HSE06+SOC run on osmium ditelluride [Pnnm, #58], p-type carriers finished: maximum power factor per unit relaxation time (PF/τ) for Seebeck magnitudes ≥ 100 μV/K at 300 K = 5.3 ×10¹⁰ W/(m K² s)
r2SCAN+SOC run on O6Rh2W [P42/mnm, #136], p-type carriers (remark: The undoped crystal's own electrons and holes change the coefficient by 10 μV/K or more up to 10²⁰ per cm³ at 300 K, up to 10²¹ at 600 K and up to 10²¹ at 900 K, and the second set's often at heavier doping and lower temperature too. Those values, of which some even have their sign reversed, hang on the gap, and on giving electrons and holes the same relaxation time. r2SCAN usually makes a gap too narrow. HSE06 gives these bands a gap of 1.21 eV) finished: highest power factor normalised by the relaxation time at 300 K = 24 ×10¹⁰ W/(m K² s), highest power factor normalised by the relaxation time at 600 K = 27 ×10¹⁰ W/(m K² s), highest power factor normalised by the relaxation time at 900 K = 11 ×10¹⁰ W/(m K² s)
r2SCAN+SOC run on BeHgTe2 [I-42d, #122], p-type carriers finished: highest power factor normalised by the relaxation time at 300 K = 5.5 ×10¹⁰ W/(m K² s), highest power factor normalised by the relaxation time at 600 K = 16 ×10¹⁰ W/(m K² s), highest power factor normalised by the relaxation time at 900 K = 31 ×10¹⁰ W/(m K² s)
r2SCAN+SOC run on Ba2La3Si3O12F [P63/m], holes (remark: The holes are so heavy that they may hop rather than move in bands, which the calculation assumes) finished: highest power factor normalised by the relaxation time at 900 K = 9.0 ×10¹⁰ W/(m K² s)
r2SCAN+SOC run on molybdenum diphosphide [Cmc21, #36], p-type carriers (remark: The undoped crystal's own electrons and holes change the coefficient by 10 μV/K or more up to 10²¹ per cm³ at 300 K, up to 10²¹ at 600 K and up to 10²¹ at 900 K, and the second set's often at heavier doping and lower temperature too. Those values, of which some even have their sign reversed, hang on the overlap, and on giving electrons and holes the same relaxation time. r2SCAN can close a real gap. HSE06 gives these bands no gap) finished: highest power factor normalised by the relaxation time at 300 K = 0.015 ×10¹⁰ W/(m K² s), highest power factor normalised by the relaxation time at 600 K = 0.018 ×10¹⁰ W/(m K² s), highest power factor normalised by the relaxation time at 900 K = 0.012 ×10¹⁰ W/(m K² s)
r2SCAN+SOC run on ilmenite-type LN [R-3, #148], electron carriers finished: highest power factor normalised by the relaxation time at 300 K = 30 ×10¹⁰ W/(m K² s), highest power factor normalised by the relaxation time at 600 K = 36 ×10¹⁰ W/(m K² s), highest power factor normalised by the relaxation time at 900 K = 38 ×10¹⁰ W/(m K² s)
r2SCAN+SOC run on copper aluminum sulfide [P-4m2, #115], electron carriers finished: maximum power factor per unit relaxation time (PF/τ) for Seebeck magnitudes ≥ 100 μV/K at 300 K = 2.9 ×10¹⁰ W/(m K² s), maximum power factor per unit relaxation time (PF/τ) for Seebeck magnitudes ≥ 100 μV/K at 600 K = 21 ×10¹⁰ W/(m K² s)
r2SCAN+SOC run on Ba2BiCa2SSb [I4mm, #107], electron carriers (remark: The undoped crystal's own electrons and holes change the coefficient by 10 μV/K or more up to 10¹⁸ per cm³ at 600 K and up to 10¹⁹ at 900 K, and the second set's often at heavier doping and lower temperature too. Those values hang on the gap, and on giving electrons and holes the same relaxation time. r2SCAN usually makes a gap too narrow. HSE06 gives these bands a gap of 0.56 eV) finished: highest power factor normalised by the relaxation time at 300 K = 2.7 ×10¹⁰ W/(m K² s), highest power factor normalised by the relaxation time at 600 K = 7.3 ×10¹⁰ W/(m K² s), highest power factor normalised by the relaxation time at 900 K = 15 ×10¹⁰ W/(m K² s)
HSE06+SOC run on O4SnTi [I41md, #109], p-type carriers finished: highest power factor normalised by the relaxation time at 300 K = 5.3 ×10¹⁰ W/(m K² s), highest power factor normalised by the relaxation time at 600 K = 14 ×10¹⁰ W/(m K² s), highest power factor normalised by the relaxation time at 900 K = 25 ×10¹⁰ W/(m K² s)
r2SCAN+SOC run on FO4PTi [C2/c, #15], p-type carriers finished: highest power factor normalised by the relaxation time at 300 K = 16 ×10¹⁰ W/(m K² s), highest power factor normalised by the relaxation time at 600 K = 23 ×10¹⁰ W/(m K² s), highest power factor normalised by the relaxation time at 900 K = 26 ×10¹⁰ W/(m K² s)
r2SCAN+SOC run on Li2PdO2 [Immm], holes finished: highest power factor normalised by the relaxation time at 300 K = 27 ×10¹⁰ W/(m K² s), highest power factor normalised by the relaxation time at 600 K = 52 ×10¹⁰ W/(m K² s), highest power factor normalised by the relaxation time at 900 K = 66 ×10¹⁰ W/(m K² s)
HSE06+SOC run on BaNaP [P-62m, #189], electron carriers finished: highest power factor normalised by the relaxation time at 300 K = 2.8 ×10¹⁰ W/(m K² s), highest power factor normalised by the relaxation time at 600 K = 8.2 ×10¹⁰ W/(m K² s), highest power factor normalised by the relaxation time at 900 K = 16 ×10¹⁰ W/(m K² s)
HSE06+SOC run on silver metagermanate [P212121, #19], p-type carriers finished: highest power factor normalised by the relaxation time at 300 K = 7.3 ×10¹⁰ W/(m K² s), highest power factor normalised by the relaxation time at 600 K = 12 ×10¹⁰ W/(m K² s), highest power factor normalised by the relaxation time at 900 K = 16 ×10¹⁰ W/(m K² s)
HSE06+SOC run on ordered Mg0.5Cd0.5SnP2 [I-4, #82], p-type carriers finished: maximum power factor per unit relaxation time (PF/τ) for Seebeck magnitudes ≥ 100 μV/K at 300 K = 15 ×10¹⁰ W/(m K² s)
r2SCAN+SOC run on Ge3Si13 [P1], electrons (remark: The undoped crystal's own electrons and holes change the coefficient by 10 μV/K or more up to 10¹⁹ per cm³ at 900 K, and the second set's often at heavier doping and lower temperature too. Those values hang on the gap, and on giving electrons and holes the same relaxation time. r2SCAN usually makes a gap too narrow. HSE06 gives these bands a gap of 1.06 eV) finished: highest power factor normalised by the relaxation time at 300 K = 16 ×10¹⁰ W/(m K² s), highest power factor normalised by the relaxation time at 600 K = 40 ×10¹⁰ W/(m K² s), highest power factor normalised by the relaxation time at 900 K = 69 ×10¹⁰ W/(m K² s)
HSE06+SOC run on trithorium tetranitride [R-3m, #166], p-type carriers finished: highest power factor normalised by the relaxation time at 300 K = 13 ×10¹⁰ W/(m K² s), highest power factor normalised by the relaxation time at 600 K = 26 ×10¹⁰ W/(m K² s), highest power factor normalised by the relaxation time at 900 K = 39 ×10¹⁰ W/(m K² s)